Formula & Functional & Remark & Mass density (ρ) [g/cc] \\
\hline
amorphous Nb51Ti49 oxide & r2SCAN+rVV10 & a learned potential made the glass & 4.25 \\